First-principles data

compound; space group; functional; result
tetragonal CaRu2GeP; I4mm; DFT (r2SCAN); "EFG Vzz (P) 4.29 ×10²¹ V/m²; P quadrupolar asymmetry parameter ηQ 0.00"
CsAg2AlF6; R-3; DFT (r2SCAN); "EFG Vzz (Al) -0.02 ×10²¹ V/m²; Al quadrupolar asymmetry parameter ηQ 0.00; abs(CQ) for Al 0.072 MHz; maximum aluminum nuclear quadrupole resonance (NQR) frequency 0.022 MHz; EFG Vzz (F) 7.24 ×10²¹ V/m²; F quadrupolar asymmetry parameter ηQ 0.30"
orthorhombic W3BC; Cmcm; DFT (r2SCAN); "EFG Vzz (B) 0.57 ×10²¹ V/m²; B quadrupolar asymmetry parameter ηQ 0.76; abs(CQ) for B 0.562 MHz; maximum boron nuclear quadrupole resonance (NQR) frequency 0.307 MHz; EFG Vzz (C) -0.96 ×10²¹ V/m²; C quadrupolar asymmetry parameter ηQ 0.40"
C21H17NO; Pc; r²SCAN+rVV10; "EFG Vzz (O) -14.9 ×10²¹ V/m²; O quadrupolar asymmetry parameter ηQ 0.30; abs(CQ) for O 9.21 MHz; maximum oxygen nuclear quadrupole resonance (NQR) frequency 2.72 MHz; EFG Vzz (N) -8.78 ×10²¹ V/m²; N quadrupolar asymmetry parameter ηQ 0.16"
monoclinic Sr6Co2RuO12; C2/m; r²SCAN+U; "EFG Vzz (Co) 11.5 ×10²¹ V/m²; Co quadrupolar asymmetry parameter ηQ 0.86; abs(CQ) for Co 117 MHz; maximum cobalt nuclear quadrupole resonance (NQR) frequency 23.1 MHz; EFG Vzz (Ru) -2.75 ×10²¹ V/m²; Ru quadrupolar asymmetry parameter ηQ 0.13"
monoclinic Ag5Zn2; C2/c; DFT (r2SCAN); "EFG Vzz (Zn) 0.73 ×10²¹ V/m²; Zn quadrupolar asymmetry parameter ηQ 0.75; abs(CQ) for Zn 2.14 MHz; maximum zinc nuclear quadrupole resonance (NQR) frequency 0.591 MHz"
AgAuTa2S4; P-3m1; DFT (r2SCAN); "EFG Vzz (Ag) -19.4 ×10²¹ V/m²; Ag quadrupolar asymmetry parameter ηQ 0.00; EFG Vzz (Ta) -11.5 ×10²¹ V/m²; Ta quadrupolar asymmetry parameter ηQ 0.00; abs(CQ) for Ta 878 MHz; maximum tantalum nuclear quadrupole resonance (NQR) frequency 188 MHz"
monoclinic K4V2O5S2; C2/m; DFT (r2SCAN); "EFG Vzz (V) -3.42 ×10²¹ V/m²; V quadrupolar asymmetry parameter ηQ 0.39; abs(CQ) for V 4.31 MHz; maximum vanadium nuclear quadrupole resonance (NQR) frequency 0.908 MHz; EFG Vzz (S) -4.50 ×10²¹ V/m²; S quadrupolar asymmetry parameter ηQ 0.78"
monoclinic Ba2PbPaS6; P2_1/c; r²SCAN+rVV10; "EFG Vzz (Ba) -4.70 ×10²¹ V/m²; Ba quadrupolar asymmetry parameter ηQ 0.14; abs(CQ) for Ba 26.8 MHz; maximum barium nuclear quadrupole resonance (NQR) frequency 13.5 MHz; EFG Vzz (Pb) 3.60 ×10²¹ V/m²; Pb quadrupolar asymmetry parameter ηQ 0.68"
orthorhombic MgIn2; Cmcm; DFT (r2SCAN); "EFG Vzz (Mg) -0.27 ×10²¹ V/m²; Mg quadrupolar asymmetry parameter ηQ 0.85; abs(CQ) for Mg 1.30 MHz; maximum magnesium nuclear quadrupole resonance (NQR) frequency 0.352 MHz"
monoclinic Rb2AcUS4; P2/m; r²SCAN+rVV10; "EFG Vzz (Ac) 17.2 ×10²¹ V/m²; Ac quadrupolar asymmetry parameter ηQ 0.37"
tetragonal Mg2Ir4In2B; I4/mmm; DFT (r2SCAN); "EFG Vzz (Mg) -1.01 ×10²¹ V/m²; Mg quadrupolar asymmetry parameter ηQ 0.00; abs(CQ) for Mg 4.84 MHz; maximum magnesium nuclear quadrupole resonance (NQR) frequency 1.45 MHz; EFG Vzz (In) -5.45 ×10²¹ V/m²; In quadrupolar asymmetry parameter ηQ 0.00"